DFT results

GGA-PBEsol predicts that Y2Ni4AlGe3 (P-4m2) (-1.5% uniaxial strain along [100]) has a cell volume per atom of 15.4 Å^3/atom.
r²SCAN gives NaCeRhH6 (F-43m) a cell volume per atom of 10.7 Å^3/atom.
GGA-PBEsol predicts that Cs2BaTe2 (Ibam) has a cell volume per atom of 55.4 Å^3/atom.
r2SCAN+D3(BJ) predicts that Hf2ZrSnS8 (P1) (P1 ordering) has a cell volume per atom of 22.6 Å^3/atom.